Computed values

DFT-r2SCAN predicts that YAgSeS in P21, #4 has an electronic permittivity of 7.40, an ionic permittivity of 9.68, a refractive index of 2.72, a birefringence of 0.130, a reflectance below the gap of 0.214 and an electronic polarisability of 15.1 Å³ per formula unit.
DFT-r2SCAN predicts that PtGeTe in P213, #198 has an electronic permittivity of 26.2, an ionic permittivity of 6.57, a refractive index of 5.12, a birefringence of 0.000, a reflectance below the gap of 0.453 and an electronic polarisability of 13.3 Å³ per formula unit.
DFT-r2SCAN gives TaFeRuAl in F-43m, #216 an electronic permittivity of 27.9, an ionic permittivity of 22.6, a refractive index of 5.28, a birefringence of 0.000, a reflectance below the gap of 0.465 and an electronic polarisability of 11.7 Å³ per formula unit.
DFT-r2SCAN gives CsPb2I5 in Cmmm, #65 an electronic permittivity of 5.82.
DFT-HSE06 gives MnTaWO6 in P42nm an electronic permittivity of 5.38, a refractive index of 2.32, a birefringence of 0.021, a reflectance below the gap of 0.158 and an electronic polarisability of 14.9 Å³ per formula unit.
r2SCAN and r2SCAN+rVV10 predicts that TlIn5S6 in P21/m, #11 has an electronic permittivity of 7.59, an ionic permittivity of 12.6, a refractive index of 2.75, a birefringence of 0.103, a reflectance below the gap of 0.218 and an electronic polarisability of 49.3 Å³ per formula unit.
DFT-HSE06 gives SrCuTaS4 in P21/m an electronic permittivity of 4.93, a refractive index of 2.22, a birefringence of 0.334, a reflectance below the gap of 0.144 and an electronic polarisability of 23.1 Å³ per formula unit.
r2SCAN and r2SCAN+rVV10 predicts that KNdTe2 in R-3m, #166 has an electronic permittivity of 6.10, an ionic permittivity of 6.72, a refractive index of 2.47, a birefringence of 0.421, a reflectance below the gap of 0.179 and an electronic polarisability of 22.2 Å³ per formula unit.
r2SCAN and r2SCAN+rVV10 gives 1T-zirconium disulphide in P-3m1, #164 an electronic permittivity of 8.09, an ionic permittivity of 22.0, a refractive index of 2.85, a birefringence of 0.842, a reflectance below the gap of 0.230 and an electronic polarisability of 11.5 Å³ per formula unit. Experiment gives it an electronic permittivity of 9.23 (in the basal plane, infrared reflectivity) and a refractive index of 1.74 (along c).
DFT-HSE06 gives Mg7Al22O40 in Cm an electronic permittivity of 2.91, a refractive index of 1.71, a birefringence of 0.007, a reflectance below the gap of 0.068 and an electronic polarisability of 60.0 Å³ per formula unit.
DFT-r2SCAN predicts that Ba2AlSbTe5 in Pnma, #62 has an electronic permittivity of 8.16.
DFT-HSE06 gives LiBaPO4 in P31c an electronic permittivity of 2.62, a refractive index of 1.62, a birefringence of 0.018, a reflectance below the gap of 0.056 and an electronic polarisability of 8.26 Å³ per formula unit.
DFT-HSE06 predicts that half-Heusler DyNiBi has an electronic permittivity of 17.7, a refractive index of 4.21, a birefringence of 0.000, a reflectance below the gap of 0.380 and an electronic polarisability of 13.4 Å³ per formula unit.
DFT-HSE06 gives Y2Ti4O11 in C2/c an electronic permittivity of 4.52, a refractive index of 2.13, a birefringence of 0.119, a reflectance below the gap of 0.130 and an electronic polarisability of 25.5 Å³ per formula unit.
DFT-HSE06 predicts that Ba4AgCuO6 in Cmcm, #63 has an electronic permittivity of 4.73, a refractive index of 2.18, a birefringence of 0.060, a reflectance below the gap of 0.137 and an electronic polarisability of 28.1 Å³ per formula unit.
r2SCAN+U and HSE06 gives Sr2Ti6O13 in C2/m an electronic permittivity of 6.19, an ionic permittivity of 33.5, a refractive index of 2.49, a birefringence of 0.637, a reflectance below the gap of 0.182 and an electronic polarisability of 39.4 Å³ per formula unit.
DFT-HSE06 gives SrGeF6 (strontium hexafluorogermanate) in R-3, #148 an electronic permittivity of 1.95, a refractive index of 1.40, a birefringence of 0.008, a reflectance below the gap of 0.027 and an electronic polarisability of 6.86 Å³ per formula unit.
DFT-r2SCAN predicts that B-type yttrium sesquioxide has an electronic permittivity of 4.03, an ionic permittivity of 16.6, a refractive index of 2.01, a birefringence of 0.040, a reflectance below the gap of 0.112 and an electronic polarisability of 8.25 Å³ per formula unit. In the lab, Y2O3 (C2/m) shows a refractive index of 1.97 (B-type, at 589 nm, only one index listed). In the lab, Y2O3 (Ia-3) shows an electronic permittivity of 3.7 (from n squared).
DFT-HSE06 predicts that MnMoF5 in C2/c, #15 has an electronic permittivity of 2.40, a refractive index of 1.55, a birefringence of 0.034, a reflectance below the gap of 0.046 and an electronic polarisability of 7.72 Å³ per formula unit.
r2SCAN and r2SCAN+rVV10 predicts that Ag3InGa2Se6 in I-4, #82 has an electronic permittivity of 7.92, an ionic permittivity of 2.82, a refractive index of 2.81, a birefringence of 0.005, a reflectance below the gap of 0.226 and an electronic polarisability of 50.9 Å³ per formula unit.
r2SCAN+U and HSE06 predicts that La3TiO6 in Cmc21, #36 (remark: has imaginary modes) has an electronic permittivity of 4.21, a refractive index of 2.05, a birefringence of 0.075, a reflectance below the gap of 0.119, an electronic polarisability of 19.9 Å³ per formula unit and a highest polar longitudinal frequency of 665 cm-1.
DFT-HSE06 gives BaMg2O3 in Immm, #71 an electronic permittivity of 3.42, a refractive index of 1.85, a birefringence of 0.029, a reflectance below the gap of 0.089 and an electronic polarisability of 8.46 Å³ per formula unit.
DFT-r2SCAN gives Ru2Ge3 in P-4c2, #116 (remark: has imaginary modes) an electronic permittivity of 23.1, a refractive index of 4.81, a birefringence of 0.264, a reflectance below the gap of 0.430, an electronic polarisability of 16.0 Å³ per formula unit and a highest polar longitudinal frequency of 351 cm-1.
DFT-r2SCAN predicts that K2MgH4 in I4/mmm, #139 has an electronic permittivity of 2.96, an ionic permittivity of 4.24, a refractive index of 1.72, a birefringence of 0.024, a reflectance below the gap of 0.070 and an electronic polarisability of 10.3 Å³ per formula unit.